Within PBEsol + SOC, Hf2AlN MAX phase is found to have an electron-phonon interaction constant λel-ph of 0.30, a percentage of the electron-phonon coupling constant λ from the three lowest branches of 17 %, a superconducting transition temperature of 0.00 K, a superconducting critical temperature Tc (anisotropic calculation) of 0.00 K, a renormalized Sommerfeld coefficient γ0(1 + λep) of 4.2 mJ/(K² mol of formula units) and a sum of the spin-up and spin-down DOS at the Fermi energy of 0.34 per eV per atom. monoclinic PdPtBi (space group C2/m) was studied in r2SCAN, where its closest Pt–Pt contact distance equals 2.76 Å, its dNN(Pt–Bi) equals 2.77 Å and its dNN(Pd–Bi) equals 2.82 Å. Within r2SCAN, NiCuZn4 (space group C2/m) is found to have a number of 3d electrons per nickel atom in filled states of 9.1, a DOS-weighted average of E − EF over occupied Ni 3d states of -1.74 eV, a number of 3d electrons per copper atom in filled states of 9.8, a DOS-weighted average of E − EF over occupied Cu 3d states of -3.50 eV, a number of 3d electrons per zinc atom in filled states of 10 and a DOS-weighted average of E − EF over occupied Zn 3d states of -7.79 eV. the (010) monoclinic Li3AlF6 surface (space group C2/m) was studied in r2SCAN (remark: perhaps lowered by a distortion), where its surface energy per unit area equals 0.3 J m⁻². Within SevenNet-l3i5+D3(BJ) (machine-learned potential), cinnabar (HgS) (space group P3221) is found to have a min. optical phonon freq. at Γ (imag. as negative) of 34.87 cm^-1. A neutral Cu monovacancy (12-fold site) in monoclinic SrCu12 (space group C2/m) (26-site supercell, μ_Cu at the Cu-rich limit) was studied in r²SCAN+rVV10+SOC (remark: doubtful: it includes the strain energy of another functional's geometry), where its ΔEf equals 1.0 eV. KH2I (space group Pmmn) was studied in BEEF-vdW (remark: doubtful: it relaxed to a cell whose proportions differ from the given one's by over 8%), where its V/N equals 32 Å³ per atom. Within PET-MAD-S 1.6 (machine-learned potential), CaMg2Ag2 (space group I4/mmm) is found to have a min. optical phonon freq. at Γ (imag. as negative) of 88.04 cm^-1. Within r2SCAN, SmPtAl (space group Pnma) is found to have a shear modulus of elasticity of 34.4 GPa, a Young's modulus of 93.9 GPa, a lateral contraction ratio ν of 0.36, a density of 10.1 g/cm^3, a bulk modulus of 115 GPa and an elastic anisotropy index Aᵁ of 0.58. C (space group R-3m) (+3.6% shear strain between [1-100] and [0001]) was studied in GFN1-xTB (tight binding), where its strain energy Es equals -0.058 meV atom⁻¹ and its shear stress σs equals -0.029 GPa. orthorhombic Sr2NiPt2 (space group Immm) was studied in r2SCAN, where its K0 equals 82 GPa. Within r²SCAN+rVV10, PtSiBi (space group R-3m) is found to have a ρλ figure of merit along the worst transport axis of 26.4 ×10⁻¹⁶ Ω m². cubic perovskite GdAlO3 was studied in r2SCAN, where its TN equals 3.5 K, its mean-field estimate of the ordering temperature equals 4.8 K, its Curie–Weiss temperature equals -6.1 K, its bandwidth of spin-wave excitations equals 0.36 meV and its speed of the fastest magnons equals 0.13 km s⁻¹. In the lab, GdAlO3 (Pnma) shows a Néel temperature of 3.87 K. In the lab, GdAlO3 (orthorhombic perovskite, Pnma) shows a Curie-Weiss temperature of -4.6 K. monoclinic K2ZnZr2F12·6H2O (space group P21/c) was studied in HSE06, where its calculated energy gap equals 7.6 eV. Ga3BN4 (space group Cm) was studied in r2SCAN, where its refractive index for light polarized at θ = 62° from z and φ = 180° from x equals 2.304, its nb equals 2.311 and its refractive index for light polarized at θ = 28° from z and φ = 0° from x equals 2.351. Fe2NbSn (space group Fm-3m) was studied in r2SCAN, where its E_form equals 0.0 eV/atom.